Q: What does r2SCAN meta-GGA give for Zr2NiGe2 (C2/m, monoclinic)?
A: The Vzz at the Ni nucleus is -1.86 ×10²¹ V/m², the EFG asymmetry parameter η at the Ni site is 0.81, the magnitude of CQ(Ni) is 7.28 MHz and the frequency of the uppermost Ni NQR line is 4.02 MHz.

Task: estimate the r2SCAN+U result for Ba2FeUO6 (Fm-3m, cubic).
Answer: Vzz at the Ba nucleus 0.00 ×10²¹ V/m², Vzz at the Fe nucleus 0.00 ×10²¹ V/m², Vzz at the U nucleus 0.00 ×10²¹ V/m², Vzz at the O nucleus 2.34 ×10²¹ V/m², EFG asymmetry parameter η at the O site 0.00 and magnitude of CQ(O) 1.45 MHz

Q: What does r2SCAN meta-GGA give for BaRh5P2 (Immm, orthorhombic)?
A: The Vzz at the Ba nucleus is 7.02 ×10²¹ V/m², the EFG asymmetry parameter η at the Ba site is 0.14, the magnitude of CQ(Ba) is 40.1 MHz, the frequency of the uppermost Ba NQR line is 20.1 MHz, the Vzz at the P nucleus is 4.16 ×10²¹ V/m² and the EFG asymmetry parameter η at the P site is 0.39.

Task: estimate the r2SCAN meta-GGA result for CaAu6Zn4 (P-6m2, hexagonal).
Answer: Vzz at the Ca nucleus -1.80 ×10²¹ V/m², EFG asymmetry parameter η at the Ca site 0.00, magnitude of CQ(Ca) 1.78 MHz and frequency of the uppermost Ca NQR line 0.382 MHz